Within EAM (force field), PdPt in Pmmn, #59 is found to have a cell volume V of 58.98 Å³ and a number of atoms in the cell of 4. Within PBEsol, CuMg₂S₄Sc in Amm2, #38 is found to have a unit cell volume of 343.7 Å³ and a number of formula units Z of 2. L10 PdNi in P4/mmm was studied in r²SCAN, where its conventional cell volume (2 atoms) equals 25.87 Å³. BrFNi in P2₁/m, #11 was studied in BEEF-vdW, where its unit cell volume (6 atoms) equals 118.5 Å³. PtYZn in P6̄2m, #189 was studied in r²SCAN, where its conventional cell volume (9 atoms) equals 175.4 Å³ and its volume per atom equals 19.49 Å³. Ba₃FeO₆Rh in R3̄c, #167 was studied in PBE+U, where its volume of the unit cell (hexagonal axes) equals 1012 Å³, its number of atoms in the cell equals 66 and its volume per atom equals 15.34 Å³. Within PET-OMat-S (machine-learned potential), hexagonal tungsten monocarbide in P6̄m2, #187 is found to have a cell volume V of 21.15 Å³ and a number of formula units Z of 1. Within optPBE-vdW, In2Ga2PSb3 in P3m1 is found to have a volume of the unit cell of 250.3 Å³, a number of formula units Z of 1 and a volume per atom of 31.28 Å³. Within MACE-MPA-0 (machine-learned potential), L12 CuPd₃ is found to have a cell volume of 58.57 Å³, a number of atoms in the cell of 4 and a volume per atom of 14.64 Å³. InGaNAs in P3m1 was studied in PBE, where its unit cell volume equals 158.0 Å³, its number of formula units Z equals 2 and its volume per atom equals 19.76 Å³. BiC₂O₆Sb in R3m, #160 was studied in rVV10, where its volume of the unit cell (hexagonal axes, Z = 3) equals 407.8 Å³ and its volume per atom equals 13.59 Å³. Sb₂Tm₅ in Cmcm, #63 was studied in r2SCAN+rVV10, where its unit cell volume (Z = 4) equals 753.2 Å³. Within PET-OMAD-S (machine-learned potential), CSi₅ in P6̄m2, #187 is found to have a unit cell volume (Z = 2) of 197.9 Å³ and a volume per atom of 16.49 Å³. Within EAM (force field), CoTi in P6̄m2, #187 (remark: doubtful: it relaxed to a cell whose proportions differ from the given one's by over 8%) is found to have a cell volume V of 28.73 Å³ and a number of atoms in the cell of 2. Within r²SCAN, Mg₃O₅Zn₂ in R3̄m, #166 is found to have a volume of the conventional unit cell (hexagonal axes) of 283.2 Å³ and a number of formula units Z of 3. Within MACE-MPA-0 (machine-learned potential), NbNi₂Si₄Ta₃ in Cm, #8 is found to have a volume of the conventional unit cell of 280.3 Å³, a number of formula units Z of 2 and a volume per atom of 14.02 Å³.